Calculated properties

- Cu2TeBr (P4mm): r²SCAN+rVV10 cell volume 91.48 Å³, number of atoms in the cell 4, volume per atom 22.87 Å³
- LaNi4Cu (P6/mmm): r2SCAN cell volume (Z = 2) 170.6 Å³
- Nb2TiCN2 (Pm): PBEsol unit cell volume 66.63 Å³, number of formula units Z 1
- AgScIr2O6 (C2/m): r2SCAN unit-cell volume 298.6 Å³, number of formula units Z 2
- Au3SbO4 (P-43n): MACE-MPA-0 (machine-learned potential) volume of the conventional unit cell (Z = 2) 256.0 Å³, volume per atom 16.00 Å³
- LiI (Fm-3m): PBEsol cell volume V 207.0 Å³, number of atoms in the cell 8, volume per atom 25.87 Å³
- NbWO5 (I4mm): SevenNet-l3i5 (machine-learned potential) volume of the conventional unit cell (Z = 2) 269.6 Å³
- dry ice (CO2): HSE06+D3 (remark: doubtful: two programs disagree under rVV10) cell volume V (12 atoms) 181.6 Å³